Simulation summary

compound; symmetry; theory; bulk modulus B [GPa]
Rb3SeF7; P4/mbm; r²SCAN; 28
Mg4Ag5In; P4/mmm, No. 123; r²SCAN; 71
AgB3O5; Pna21, No. 33; r²SCAN; 131
MgBe2H6; P21/c, No. 14; r²SCAN; 12
Cs4Na2Gd2H3F9; Pm-3m, No. 221; r²SCAN; 31
Ag2Se; P212121; r²SCAN; 65
beta-lithium gallate; -; PBE0; 94
molybdenum sulfide selenide; P-6m2, No. 187; r2SCAN+rVV10; 54